PBEsol+DMFT gives V3MoN4 (space group P-6m2, #187) a Sommerfeld constant of 7.768 mJ/(mol K²).
r2SCAN+rVV10 gives Ag2BeSiTe4 (space group I-4, #82) a 50 K vibrational entropy of 62.4 J/(mol K), a 100 K vibrational entropy of 138.4 J/(mol K), a 200 K vibrational entropy of 244.0 J/(mol K), a 298 K vibrational entropy of 315.2 J/(mol K), a 600 K vibrational entropy of 448.0 J/(mol K) and a 1000 K vibrational entropy of 548.8 J/(mol K).
PBEsol+DMFT predicts that TiMoCo6 (space group P4/mmm, #123) (constrained to the TiMoRu6 lattice) has a Sommerfeld constant of 57.712 mJ/(mol K²).
DFT-r2SCAN predicts that Ni6In2N (space group Fm-3m) has a distance to the convex hull of 16 meV/atom, a cohesive energy per atom of 4.28 eV atom⁻¹, a DOS at the Fermi level of 0.47 per eV per atom, an unrenormalised electronic heat capacity coefficient of 9.99 mJ/(mol K²) and a crystallographic density Dx of 9.27 g cm⁻³.
r2SCAN+U gives MgNiTi2O6 (space group R3) a CV at 50 K of 12 J/(mol K), a CV at 100 K of 56 J/(mol K), a CV at 200 K of 139 J/(mol K), a CV at 298 K of 184 J/(mol K), a CV at 600 K of 229 J/(mol K) and a CV at 1000 K of 242 J/(mol K).
PBEsol+DMFT gives La2PdPtGa2N2 (space group P2_1/m, #11) (m/n superlattice, m = 2, n = 2) a Sommerfeld constant of 5.608 mJ/(mol K²).
r2SCAN+rVV10 predicts that C8H8CoN4O2S2 (space group P2_1/c, #14) has a CV at 50 K of 65 J/(mol K), a CV at 100 K of 138 J/(mol K), a CV at 200 K of 230 J/(mol K), a CV at 298 K of 292 J/(mol K), a CV at 600 K of 425 J/(mol K) and a CV at 1000 K of 510 J/(mol K).
r2SCAN, harmonic, at constant volume predicts that Cu3InO6 (space group R-3, #148) has a molar heat capacity at constant volume at 298 K (harmonic, r²SCAN) of 190 J/(mol K).